DFT results

Rh2Pd (P-3m1)
functional: r²SCAN
ε_2^inter(3 eV): 15
ε_2^inter(5 eV): 3.8

manganese iron nickel silicide MnFeNiSi (F-43m, #216)
functional: r²SCAN
ε_2^inter(0.5 eV): 26
ε_2^inter(0.75 eV): 13
ε_2^inter(1 eV): 11
ε_2^inter(1.25 eV): 11
ε_2^inter(1.5 eV): 13
ε_2^inter(2 eV): 24

Sc4NiAl3 (P4/mmm)
functional: r²SCAN
ε_2^inter(0.5 eV): 37
ε_2^inter(0.75 eV): 27
ε_2^inter(1 eV): 26
ε_2^inter(1.25 eV): 25
ε_2^inter(1.5 eV): 26
ε_2^inter(2 eV): 22

Y-Ru-Zn compound Y2Ru3Zn (R-3m, #166)
functional: r²SCAN
ε_2^inter(0.5 eV): 66
ε_2^inter(0.75 eV): 55
ε_2^inter(1 eV): 48
ε_2^inter(1.25 eV): 46
ε_2^inter(1.5 eV): 37
ε_2^inter(2 eV): 22

beta1-InMg3
functional: r²SCAN
ε_2^inter(3 eV): 5.5
ε_2^inter(5 eV): 1.0

Ca-Au-Bi compound CaAu2Bi (Amm2, #38)
functional: r²SCAN
ε_2^inter(0.5 eV): 75
ε_2^inter(0.75 eV): 56
ε_2^inter(1 eV): 31
ε_2^inter(1.25 eV): 20
ε_2^inter(1.5 eV): 18
ε_2^inter(2 eV): 25

strontium tungsten nickel phosphide SrWNiP2 (I-4m2, #119)
functional: r²SCAN
ε_2^inter(0.5 eV): 15
ε_2^inter(0.75 eV): 19
ε_2^inter(1 eV): 26
ε_2^inter(1.25 eV): 16
ε_2^inter(1.5 eV): 13
ε_2^inter(2 eV): 15

lanthanum gallium germanide La3Ga2Ge3 (I4cm, #108)
functional: r²SCAN
ε_2^inter(3 eV): 16
ε_2^inter(5 eV): 8.6

Ca-Pt-Ag-Sn compound Ca2Pt4AgSn3 (P-4m2, #115)
functional: r²SCAN
ε_2^inter(3 eV): 8.2
ε_2^inter(5 eV): 5.6

Sc2CuAuC (P4/mmm)
functional: r²SCAN
ε_2^inter(3 eV): 8.0
ε_2^inter(5 eV): 6.8

Hf2Cu2Be15 (R-3m)
functional: r²SCAN
ε_2^inter(0.5 eV): 54
ε_2^inter(0.75 eV): 45
ε_2^inter(1 eV): 37
ε_2^inter(1.25 eV): 30
ε_2^inter(1.5 eV): 23
ε_2^inter(2 eV): 15

La-Ru-Pd compound La5Ru2Pd (I4/mcm, #140)
functional: r²SCAN
ε_2^inter(3 eV): 15
ε_2^inter(5 eV): 6.3

palladium platinum selenide Pd2PtSe4 (Imma, #74)
functional: r²SCAN
ε_2^inter(3 eV): 11
ε_2^inter(5 eV): 4.7

La2PtGe2 (C2/m)
functional: r²SCAN
ε_2^inter(3 eV): 12
ε_2^inter(5 eV): 9.4

Cu-Au compound Cu5Au (P4/mmm, #123)
functional: r²SCAN
ε_2^inter(3 eV): 6.5
ε_2^inter(5 eV): 6.2

B2O6ScSr (R-3, #148)
functional: r²SCAN
ε_2^inter(3 eV): 0.01
ε_2^inter(5 eV): 0.32

La3GaSi (P21/m)
functional: r²SCAN
ε_2^inter(0.5 eV): 81
ε_2^inter(0.75 eV): 55
ε_2^inter(1 eV): 41
ε_2^inter(1.25 eV): 33
ε_2^inter(1.5 eV): 26
ε_2^inter(2 eV): 19

yttrium cobalt aluminum silicide Y2CoAl4Si2 (I4/mmm, #139)
functional: r²SCAN
ε_2^inter(0.5 eV): 18
ε_2^inter(0.75 eV): 24
ε_2^inter(1 eV): 23
ε_2^inter(1.25 eV): 23
ε_2^inter(1.5 eV): 18
ε_2^inter(2 eV): 18

Ca-Mg-Pd compound Ca8Mg2Pd (C2/m, #12)
functional: r²SCAN
ε_2^inter(0.5 eV): 86
ε_2^inter(0.75 eV): 39
ε_2^inter(1 eV): 21
ε_2^inter(1.25 eV): 13
ε_2^inter(1.5 eV): 8.0
ε_2^inter(2 eV): 4.9

yttrium palladium silicide Y5Pd4Si6 (Immm, #71)
functional: r²SCAN
ε_2^inter(0.5 eV): 34
ε_2^inter(0.75 eV): 26
ε_2^inter(1 eV): 23
ε_2^inter(1.25 eV): 19
ε_2^inter(1.5 eV): 18
ε_2^inter(2 eV): 17

Sr-Ga compound SrGa5 (I4/mmm, #139)
functional: r²SCAN
ε_2^inter(0.5 eV): 23
ε_2^inter(0.75 eV): 25
ε_2^inter(1 eV): 30
ε_2^inter(1.25 eV): 37
ε_2^inter(1.5 eV): 31
ε_2^inter(2 eV): 25

Ca2Pt7ZnP3 (I-4m2)
functional: r²SCAN
ε_2^inter(3 eV): 11
ε_2^inter(5 eV): 7.2

calcium palladium arsenide Ca2Pd5As2 (P4/mmm, #123)
functional: r²SCAN
ε_2^inter(0.5 eV): 64
ε_2^inter(0.75 eV): 45
ε_2^inter(1 eV): 33
ε_2^inter(1.25 eV): 30
ε_2^inter(1.5 eV): 21
ε_2^inter(2 eV): 15

barium gold zinc germanide Ba2AuZn3Ge4 (P-4m2, #115)
functional: r²SCAN
ε_2^inter(0.5 eV): 78
ε_2^inter(0.75 eV): 49
ε_2^inter(1 eV): 26
ε_2^inter(1.25 eV): 12
ε_2^inter(1.5 eV): 8.9
ε_2^inter(2 eV): 17

nickel rhodium platinum silicide Ni2RhPtSi2 (P4mm, #99)
functional: r²SCAN
ε_2^inter(0.5 eV): 11
ε_2^inter(0.75 eV): 16
ε_2^inter(1 eV): 17
ε_2^inter(1.25 eV): 16
ε_2^inter(1.5 eV): 21
ε_2^inter(2 eV): 21

Y2NiIr2 (C2/c)
functional: r²SCAN
ε_2^inter(3 eV): 13
ε_2^inter(5 eV): 8.4

barium strontium bismuth oxide Ba4SrBi3O12 (C2/m, #12)
functional: r²SCAN
ε_2^inter(0.5 eV): 0.00
ε_2^inter(0.75 eV): 0.00
ε_2^inter(1 eV): 0.00
ε_2^inter(1.25 eV): 0.03
ε_2^inter(1.5 eV): 0.56
ε_2^inter(2 eV): 3.9

Rh-Pb compound Rh4Pb5 (Fmmm, #69)
functional: r²SCAN
ε_2^inter(0.5 eV): 72
ε_2^inter(0.75 eV): 50
ε_2^inter(1 eV): 38
ε_2^inter(1.25 eV): 41
ε_2^inter(1.5 eV): 36
ε_2^inter(2 eV): 21

As2S3Sc6Si (C2/m, #12)
functional: r²SCAN
ε_2^inter(0.5 eV): 3.0
ε_2^inter(0.75 eV): 3.2
ε_2^inter(1 eV): 4.5
ε_2^inter(1.25 eV): 5.8
ε_2^inter(1.5 eV): 7.0
ε_2^inter(2 eV): 10

Ca2Sn (P63/mmc)
functional: r²SCAN
ε_2^inter(3 eV): 10
ε_2^inter(5 eV): 6.2

copper selenide Cu3Se8 (R-3, #148)
functional: r²SCAN
ε_2^inter(3 eV): 8.9
ε_2^inter(5 eV): 5.5

Ba2Pd5B4 (C2/m)
functional: r²SCAN
ε_2^inter(0.5 eV): 20
ε_2^inter(0.75 eV): 12
ε_2^inter(1 eV): 12
ε_2^inter(1.25 eV): 13
ε_2^inter(1.5 eV): 13
ε_2^inter(2 eV): 15